Computed values

- AlAs₃CdGeInSb [P1, no. 1]: HSE conventional cell volume (8 atoms) 214.7 Å³
- Au₂La₃ [R3̄c, no. 167]: r²SCAN conventional cell volume (hexagonal axes) 899.2 Å³, number of formula units Z 6, volume per atom 29.97 Å³
- RhCuZn2 [Fm-3m]: r²SCAN conventional cell volume 206.6 Å³, number of formula units Z 4
- Pb₄SSe₂Te [Pmm2, no. 25]: rev-vdW-DF2 conventional cell volume 241.6 Å³, number of formula units Z 1, volume per atom 30.20 Å³
- β-trisilicon tetranitride: PET-MAD-S 1.6 (machine-learned potential) conventional cell volume (Z = 2) 145.5 Å³
- D022 niobium trialuminide [I4/mmm, no. 139]: GGA-PBEsol conventional cell volume (8 atoms) 125.5 Å³
- AlCuNiTa [P4mm, no. 99]: SevenNet-0 (machine-learned potential) (remark: doubtful: it relaxed to a cell whose proportions differ from the given one's by over 8%) conventional cell volume 55.64 Å³, number of atoms in the cell 4, volume per atom 13.91 Å³
- S₂Se₂VZr [C2/m, no. 12]: BEEF-vdW conventional cell volume 281.7 Å³, number of atoms in the cell 12, volume per atom 23.48 Å³